Computed values

| compound | space group | case | theory | remark | result |
|---|---|---|---|---|---|
| wurtzite SiC | - | boron dopant on a carbon site | HSE | further charges may be stable | PL band width W(300 K) for electron capture by the 0 state 0.44 eV |
| Ba2TmNbO6 | #225 | oxygen vacancy defect | r²SCAN with HSE06 band edges | further charges may be stable | free-to-bound emission linewidth at 300 K (hole capture in charge state +1) 0.63 eV |
| RbBSe3 | #14 | fluorine dopant on a selenium site, 4e site (0.04, 0.69, 0.86) | r²SCAN+rVV10 with HSE06 band edges | - | PL band width W(300 K) for electron capture by the 0 state 0.50 eV |
| AlTaO4 | #109 | iron dopant on a tantalum site | r²SCAN with HSE06 band edges | - | PL band width W(300 K) for electron capture by the -1 state 0.78 eV |
| BaSm2PtO5 | #127 | oxygen interstitial | r²SCAN with HSE06 band edges | further charges may be stable | PL band width W(300 K) for electron capture by the 0 state 0.60 eV |
| sillimanite (Al2SiO5) | #62 | boron dopant on a silicon site | r²SCAN with HSE06 band edges | further charges may be stable | PL band width W(300 K) for electron capture by the 0 state 0.73 eV |
| V2WO8 | #8 | hydrogen interstitial | r²SCAN with HSE06 band edges | further charges may be stable | free-to-bound emission linewidth at 300 K (hole capture in charge state 0) 0.54 eV |
| In2AsP | P-4m2 | P on In's site | r²SCAN+rVV10 with HSE06 band edges | - | free-to-bound emission linewidth at 300 K (hole capture in charge state +1) 0.25 eV |
| MgAl2SiN4 | #121 | lithium dopant on a magnesium site | r²SCAN with HSE06 band edges | further charges may be stable | PL band width W(300 K) for electron capture by the 0 state 0.64 eV |
| Lu4Hf3O12 | #2 | hafnium interstitial | r²SCAN with HSE06 band edges | - | free-to-bound emission linewidth at 300 K (hole capture in charge state +3) 0.62 eV |
| Sr4RhTaO8 | #65 | strontium vacancy defect, 4j, frac. coords. 0 0.15 0.5 | r²SCAN with HSE06 band edges | further charges may be stable | PL band width W(300 K) for electron capture by the -1 state 0.56 eV |
| rutile TiO2 | P42/mnm | interstitial H | HSE | further charges may be stable | free-to-bound emission linewidth at 300 K (hole capture in charge state 0) 0.62 eV |
| X2 phase Y2SiO5 | - | oxygen vacancy defect, Wyckoff site 8f, x = 0.09, y = 0.5, z = 0.14 | r²SCAN with HSE06 band edges | further charges may be stable | PL band width W(300 K) for electron capture by the +1 state 0.76 eV |
| YAG (Y3Al5O12) | #230 | titanium dopant on an yttrium site | HSE | - | PL band width W(300 K) for electron capture by the +1 state 0.71 eV |
| Ca4P6O19 | #2 | nitrogen dopant on an oxygen site, on the 2i (0.39, 0.73, 0.72) site | r²SCAN with HSE06 band edges | - | PL band width W(300 K) for electron capture by the 0 state 0.89 eV |
| ZnInGaO4 | R3m | V on Zn's site | r²SCAN with HSE06 band edges | further charges may be stable | free-to-bound emission linewidth at 300 K (hole capture in charge state +2) 0.68 eV |
| SrSc2O4 | #62 | oxygen interstitial | r²SCAN with HSE06 band edges | further charges may be stable | free-to-bound emission linewidth at 300 K (hole capture in charge state -2) 0.72 eV |
| CsYCdSe3 | #63 | nitrogen dopant on a selenium site, Wyckoff position 4c at (0, 0.94, 0.25) | r²SCAN+rVV10 with HSE06 band edges | further charges may be stable | PL band width W(300 K) for electron capture by the 0 state 0.43 eV |
| YAl3N4 | #8 | nickel interstitial | r²SCAN with HSE06 band edges | further charges may be stable | PL band width W(300 K) for electron capture by the +1 state 0.53 eV |
| Ge(SeO3)2 | Pa-3 | interstitial O | r²SCAN with HSE06 band edges | - | free-to-bound emission linewidth at 300 K (hole capture in charge state -2) 0.65 eV |
| Zn(NH3)CO3 | Pna21 | N vacancy | r²SCAN+rVV10 with HSE06 band edges | - | free-to-bound emission linewidth at 300 K (hole capture in charge state 0) 1.16 eV |
| tetragonal PbTiO3 | - | iron interstitial | DD-RSH-CAM | further charges may be stable | PL band width W(300 K) for electron capture by the +3 state 0.60 eV |
| SrCuTeF | #129 | iodine dopant on a tellurium site | r²SCAN with HSE06 band edges | - | free-to-bound emission linewidth at 300 K (hole capture in charge state -1) 0.36 eV |
| TaI2Cl2 | #71 | sulfur dopant on a chlorine site | r²SCAN+rVV10 with HSE06 band edges | - | free-to-bound emission linewidth at 300 K (hole capture in charge state -1) 0.34 eV |